First-principles data

Fe4Rh5Ir4 (space group I4/m) by r2SCAN → modulus of the Fe atomic spin moment with SO coupling 3.25 μ_B, modulus of the Ir atomic spin moment with SO coupling 0.17 μ_B
beta-Ti3Au (space group Pm-3n) by r2SCAN → compression modulus 145 GPa
Li5UO5 (space group C2/m) by r2SCAN+U → volume per atom 11.2 Å³ per atom
Si3As4 (space group P-43m) by r2SCAN (remark: signs depend on the cell's orientation) → piezoelectric coefficient d14 4.1 pC/N
Ca2PdAuAl4 (space group Amm2) by r2SCAN → imaginary part of the interband dielectric function at 0.5 eV 60, imaginary part of the interband dielectric function at 0.75 eV 35, imaginary part of the interband dielectric function at 1 eV 27, imaginary part of the interband dielectric function at 1.25 eV 16, imaginary part of the interband dielectric function at 1.5 eV 13, imaginary part of the interband dielectric function at 2 eV 15
Rb2MnCl5 (space group I4mm) by r2SCAN+U+rVV10 → electron effective mass m* 3.70 m_e
LuZrGe4 (space group Amm2), (104) surface by r2SCAN → specific surface energy 1.34 J/m2
AgMg2InSe4 (space group I-42m) by HSE06 → calculated E_gap 2.21 eV
La4SiTe3 (space group P2/c) by r2SCAN+rVV10 → worst-axis resistivity scaling figure of merit ρ0 × λ 37.6 ×10⁻¹⁶ Ω m²
Sr2PdCu4Ga3 (space group P-4m2) by r2SCAN → Drude plasma energy ħΩ_p 5.08 eV, Fermi velocity vF (rms) 6.50 ×10⁵ m/s, resistivity–mean free path product (ρλ) 12.8 ×10⁻¹⁶ Ω m², minimum plasma frequency 3.93 eV, largest principal plasma frequency 5.57 eV, figure of merit ρλ along the optimal transport axis 10.5 ×10⁻¹⁶ Ω m²
C15H10N4 (space group P-1) by r2SCAN+rVV10 shifted to the HSE06 gap → E_onset (direct absorption, α = 10/μm) 1.66 eV
interface of AlxGa1−xN (x = 0.3125) with AlxGa1−xN (x = 0.75) grown on GaN(0001) by HSE06 + spin-orbit coupling (remark: this method failed a lab check: barrier for holes) → VBM of Al0.3125Ga0.6875N relative to Al0.75Ga0.25N 0.192 eV